First-principles data

According to r2SCAN+rVV10, SnTe2S6 (space group P-3) has a net moment m per formula unit of 0.00 μ_B. According to PBEsol, Cu3Sn4O12 (space group Im-3) has a magnetic moment per formula unit of 1.00 μB.